Simulation summary

Ho2Ni2Sn (P4/mbm, tetragonal) by r2SCAN meta-GGA → ρλ along the worst axis 19.7 ×10⁻¹⁶ Ω m²
Cr2GeV (P42/mmc, tetragonal) by r2SCAN meta-GGA → ρλ along the worst axis 18.9 ×10⁻¹⁶ Ω m²
AuCu2Si (Pnma, orthorhombic) by r2SCAN meta-GGA → ρλ along the worst axis 16.9 ×10⁻¹⁶ Ω m²
Ba8NiPd2 (C2/m, monoclinic) by r2SCAN+rVV10 → ρλ along the worst axis 77.9 ×10⁻¹⁶ Ω m², transport spin polarisation -17 %
ZrRhPd2 (P4/mmm) by r2SCAN meta-GGA → ρλ along the worst axis 14.1 ×10⁻¹⁶ Ω m²
AgGa3Mg2 (Pmm2, orthorhombic) by r2SCAN meta-GGA → ρλ along the worst axis 15.5 ×10⁻¹⁶ Ω m²
Ba8SrPt4 (C2/m) by r2SCAN meta-GGA → ρλ along the worst axis 79.0 ×10⁻¹⁶ Ω m²
Ni6RuW2 (C2/m, monoclinic) by r2SCAN meta-GGA → ρλ along the worst axis 15.7 ×10⁻¹⁶ Ω m²
AuHSe2 (C2/m, monoclinic) by r2SCAN+rVV10 → ρλ along the worst axis 923 ×10⁻¹⁶ Ω m²
Ir6MnNi2 (P-1, triclinic) by r2SCAN meta-GGA → ρλ along the worst axis 20.7 ×10⁻¹⁶ Ω m²
Sr2Ag3Ga5 (P-4m2) by r2SCAN meta-GGA → ρλ along the worst axis 32.7 ×10⁻¹⁶ Ω m²
Cu2GeSeTe2 (Cmc21, orthorhombic) by r2SCAN+rVV10 → ρλ along the worst axis 895 ×10⁻¹⁶ Ω m²
FeMn (P-3m1, trigonal) by r2SCAN meta-GGA → ρλ along the worst axis 17.0 ×10⁻¹⁶ Ω m²
Nb4SnTa3 (P4/mmm, tetragonal) by r2SCAN meta-GGA → ρλ along the worst axis 10.4 ×10⁻¹⁶ Ω m²
SrCa2Pt2 (Cmc21) by r2SCAN meta-GGA → ρλ along the worst axis 95.2 ×10⁻¹⁶ Ω m²
TaMn2FeC (P4/mmm) by r2SCAN meta-GGA → ρλ along the worst axis 23.6 ×10⁻¹⁶ Ω m², transport spin polarisation -4 %
Ag5CuSc6 (Immm, orthorhombic) by r2SCAN meta-GGA → ρλ along the worst axis 11.9 ×10⁻¹⁶ Ω m²
Sb4ScY3 (Cmmm, orthorhombic) by r2SCAN+rVV10 → ρλ along the worst axis 75.3 ×10⁻¹⁶ Ω m²
Ni2RhSe2 (P-1, triclinic) by r2SCAN meta-GGA → ρλ along the worst axis 23.8 ×10⁻¹⁶ Ω m²
La3Au4Al2 (C2/m) by r2SCAN meta-GGA → ρλ along the worst axis 25.7 ×10⁻¹⁶ Ω m²
PtYZn (Pnma, orthorhombic) by r2SCAN meta-GGA → ρλ along the worst axis 40.4 ×10⁻¹⁶ Ω m²
AlFePt3 (C2/c, monoclinic) by r2SCAN meta-GGA → ρλ along the worst axis 18.8 ×10⁻¹⁶ Ω m², transport spin polarisation 60 %
Y2CoCdC (P4/mmm) by r2SCAN meta-GGA → ρλ along the worst axis 23.7 ×10⁻¹⁶ Ω m²
Ga2In5Mg (I4/mmm, tetragonal) by r2SCAN meta-GGA → ρλ along the worst axis 8.93 ×10⁻¹⁶ Ω m²
Y2Ni3Ga (P63/mmc) by r2SCAN meta-GGA → ρλ along the worst axis 22.4 ×10⁻¹⁶ Ω m²
Ca5GeZn4 (P4/mmm, tetragonal) by r2SCAN meta-GGA → ρλ along the worst axis 19.9 ×10⁻¹⁶ Ω m²
La4SeSnTe2 (P2/m, monoclinic) by r2SCAN+rVV10 → ρλ along the worst axis 28.9 ×10⁻¹⁶ Ω m²
CrMn3Sc2 (C2, monoclinic) by r2SCAN meta-GGA → ρλ along the worst axis 48.1 ×10⁻¹⁶ Ω m²
HfMg2Pd3 (P4/mmm, tetragonal) by r2SCAN meta-GGA → ρλ along the worst axis 11.0 ×10⁻¹⁶ Ω m²
Cu2Sb (C2/m, monoclinic) by r2SCAN+rVV10 → ρλ along the worst axis 15.8 ×10⁻¹⁶ Ω m²
AlHf4P (I422, tetragonal) by r2SCAN meta-GGA → ρλ along the worst axis 34.1 ×10⁻¹⁶ Ω m²
Rh6Ti5V (Immm, orthorhombic) by r2SCAN meta-GGA → ρλ along the worst axis 28.6 ×10⁻¹⁶ Ω m²